| Formula | Symmetry | Functional | Result |
|---|---|---|---|
| HoIn | Pm$\bar{3}$m | DFT (r2SCAN) | ΔE$_{hull}$ 12 meV atom⁻¹; electronic DOS g(E$_F$) 0.46 per eV per atom; Sommerfeld constant without mass enhancement 2.18 mJ/(mol K²); density 9.02 g/cm^3 |
| CrPd$_{12}$Pt$_3$ | P4/mmm | DFT (r2SCAN) | ΔE$_{hull}$ 33 meV atom⁻¹; cohesive energy of the solid 4.41 eV per atom; electronic DOS g(E$_F$) 1.34 per eV per atom; Sommerfeld constant without mass enhancement 50.4 mJ/(mol K²); density 13.31 g/cm^3; DFT+SOC formation energy -0.057 eV per atom |
| La$_4$Sc | I4/mmm | DFT (r2SCAN) | ΔE$_{hull}$ 23 meV atom⁻¹; cohesive energy of the solid 3.93 eV per atom; electronic DOS g(E$_F$) 1.14 per eV per atom; Sommerfeld constant without mass enhancement 13.40 mJ/(mol K²); density 5.62 g/cm^3 |
| LaInGe$_2$ | P4$_2$mc | DFT (r2SCAN) | ΔE$_{hull}$ 74 meV atom⁻¹; cohesive energy of the solid 4.03 eV per atom; electronic DOS g(E$_F$) 0.23 per eV per atom; Sommerfeld constant without mass enhancement 2.20 mJ/(mol K²); density 6.77 g/cm^3 |
| HfRhPtIn | I$\bar{4}$m2 | DFT (r2SCAN) | ΔE$_{hull}$ 49 meV atom⁻¹; cohesive energy of the solid 5.84 eV per atom; electronic DOS g(E$_F$) 0.18 per eV per atom; Sommerfeld constant without mass enhancement 1.72 mJ/(mol K²); density 14.42 g/cm^3; DFT+SOC formation energy -0.869 eV per atom |
| La$_3$Zn$_3$Al$_2$ | Cmcm | DFT (r2SCAN) | ΔE$_{hull}$ 19 meV atom⁻¹; cohesive energy of the solid 3.35 eV per atom; electronic DOS g(E$_F$) 0.61 per eV per atom; Sommerfeld constant without mass enhancement 11.52 mJ/(mol K²); density 5.74 g/cm^3 |
| YPd$_4$In$_3$ | P4/mmm | DFT (r2SCAN) | ΔE$_{hull}$ 33 meV atom⁻¹; cohesive energy of the solid 4.17 eV per atom; electronic DOS g(E$_F$) 0.41 per eV per atom; Sommerfeld constant without mass enhancement 7.76 mJ/(mol K²); density 9.70 g/cm^3 |
| Y2Pd4GeSi3 | P-4m2 | DFT (r2SCAN) | ΔE$_{hull}$ 59 meV atom⁻¹; cohesive energy of the solid 5.14 eV per atom; electronic DOS g(E$_F$) 0.44 per eV per atom; Sommerfeld constant without mass enhancement 10.4 mJ/(mol K²); density 7.25 g/cm^3 |